{"compound": "tetragonal MgPt6Sn", "space_group": "P4/mmm, no. 123", "system": "on the lattice of MgPt6Al", "method": "r2SCAN", "phonon contribution to the basal-plane electrical resistivity at 300 K [μΩ·cm]": 22.65, "phonon-limited resistivity along the c axis at 300 K [μΩ·cm]": 22.14, "λ_e-ph": 0.399, "conduction-electron mean free path at 300 K [nm]": 5.568}
{"compound": "PdNiAgIn2", "space_group": "P3m1", "system": "at 4 GPa", "method": "PBEsol", "phonon contribution to the basal-plane electrical resistivity at 300 K [μΩ·cm]": 8.043, "phonon-limited resistivity along the c axis at 300 K [μΩ·cm]": 14.61, "λ_e-ph": 0.350, "conduction-electron mean free path at 300 K [nm]": 10.62}
{"compound": "tetragonal CaLu2Ru", "space_group": "P4/mmm, no. 123", "system": "on the lattice of CaY2Ru", "method": "PBEsol", "phonon contribution to the basal-plane electrical resistivity at 300 K [μΩ·cm]": 14.66, "phonon-limited resistivity along the c axis at 300 K [μΩ·cm]": 9.146, "λ_e-ph": 0.109, "conduction-electron mean free path at 300 K [nm]": 19.55}
{"compound": "BaPdGe3", "space_group": "I4mm", "method": "r2SCAN", "phonon contribution to the basal-plane electrical resistivity at 300 K [μΩ·cm]": 18.39, "phonon-limited resistivity along the c axis at 300 K [μΩ·cm]": 34.81, "λ_e-ph": 0.472, "conduction-electron mean free path at 300 K [nm]": 7.928}
{"compound": "α-Ti", "space_group": "P63/mmc, no. 194", "system": "+2% uniaxial strain along [0001], other dimensions held", "method": "r2SCAN", "phonon contribution to the basal-plane electrical resistivity at 300 K [μΩ·cm]": 46.48, "phonon-limited resistivity along the c axis at 300 K [μΩ·cm]": 44.72, "λ_e-ph": 0.510, "conduction-electron mean free path at 300 K [nm]": 2.994, "experimental value": "unstrained Ti (P63/mmc): electron–phonon coupling constant = 0.38 (by McMillan's formula, from Tc and Debye temperature, mu* = 0.13); unstrained Ti (hexagonal, P63/mmc): resistivity = 48 μΩ cm (single crystal, along c, 298 K); unstrained Ti (α, hexagonal close-packed, P63/mmc): resistivity = 45.35 μΩ cm (single crystal, in the basal plane, 298 K)"}
{"compound": "Lu3Ag2Al", "space_group": "P-3m1", "system": "on the lattice of Y3Ag2Al", "method": "r2SCAN", "phonon contribution to the basal-plane electrical resistivity at 300 K [μΩ·cm]": 35.77, "phonon-limited resistivity along the c axis at 300 K [μΩ·cm]": 45.30, "λ_e-ph": 0.523, "conduction-electron mean free path at 300 K [nm]": 3.909}
{"compound": "hexagonal Al4Ru", "space_group": "P-6m2, no. 187", "method": "r2SCAN", "phonon contribution to the basal-plane electrical resistivity at 300 K [μΩ·cm]": 6.938, "phonon-limited resistivity along the c axis at 300 K [μΩ·cm]": 7.880, "λ_e-ph": 0.391, "conduction-electron mean free path at 300 K [nm]": 14.45}
{"compound": "tetragonal AlMoNb2", "space_group": "P42/mmc, no. 131", "system": "on the lattice of V2MoAl", "method": "PBEsol", "phonon contribution to the basal-plane electrical resistivity at 300 K [μΩ·cm]": 55.01, "phonon-limited resistivity along the c axis at 300 K [μΩ·cm]": 77.28, "λ_e-ph": 1.112, "conduction-electron mean free path at 300 K [nm]": 1.721}
{"compound": "hexagonal Al6ScY", "space_group": "P-6m2, no. 187", "method": "r2SCAN", "phonon contribution to the basal-plane electrical resistivity at 300 K [μΩ·cm]": 21.86, "phonon-limited resistivity along the c axis at 300 K [μΩ·cm]": 12.33, "λ_e-ph": 0.306, "conduction-electron mean free path at 300 K [nm]": 10.20}
{"compound": "tetragonal La2MgO2", "space_group": "I4/mmm, no. 139", "method": "PBEsol", "remark": "doubtful", "phonon contribution to the basal-plane electrical resistivity at 300 K [μΩ·cm]": 82.01, "conduction-electron mean free path at 300 K [nm]": 3.189}
{"compound": "tetragonal AlSnY6", "space_group": "P4/mmm, no. 123", "system": "on the lattice of Sc6AlSn", "method": "r2SCAN", "phonon contribution to the basal-plane electrical resistivity at 300 K [μΩ·cm]": 54.96, "phonon-limited resistivity along the c axis at 300 K [μΩ·cm]": 56.76, "λ_e-ph": 0.863, "conduction-electron mean free path at 300 K [nm]": 2.350}
{"compound": "trigonal Ga2Ge2Y", "space_group": "P-3m1, no. 164", "system": "on the lattice of YAl2Ge2", "method": "r2SCAN", "phonon contribution to the basal-plane electrical resistivity at 300 K [μΩ·cm]": 31.31, "phonon-limited resistivity along the c axis at 300 K [μΩ·cm]": 73.60, "λ_e-ph": 0.679, "conduction-electron mean free path at 300 K [nm]": 5.082}